r2SCAN+rVV10 shifted to the HSE06 gap run on TlTcH2Br8 [C2/m] finished: n (E ∥ c, λ = 589 nm) = 1.12, refractive index at 589 nm for light polarized along b = 2.36, refractive index at 589 nm normal to the bc plane = 2.54
r2SCAN+rVV10 shifted to the HSE06 gap run on hexagonal KLuS2 [P63/mmc] finished: real part of the refractive index at 589 nm with the electric field perpendicular to c = 2.30, n (E ∥ c, λ = 589 nm) = 2.19